Simulation summary

Crystal, Symmetry, Functional, Remark, Result
orthorhombic Sc5ZrIr6, "Immm, #71", r2SCAN, elastically unstable, second-order elastic constant C44 81.9 GPa; second-order elastic constant C55 -52.1 GPa; second-order elastic constant C66 81.6 GPa
Ca3(SeO4)(TeO3)2, P21, r2SCAN, -, second-order elastic constant C46 -4.3 GPa